Calculated properties

La₈O₅N₃ (space group R3̄m, No. 166) by DFT (r2SCAN) → B0 132 GPa
Sr₈Mn₂PtN₈ (space group C2/m, No. 12) by DFT (r2SCAN) → minimum manganese–nitrogen bond distance d_min 1.72 Å, minimum platinum–nitrogen bond distance d_min 1.99 Å, minimum strontium–nitrogen bond distance d_min 2.50 Å
ReCo₅ (space group Pmmn, No. 59) by DFT (r2SCAN) → enthalpy of formation 0.1 eV atom⁻¹
YPd4Ag (space group F-43m) by DFT (LDA) → theoretical energy band gap 0.0 eV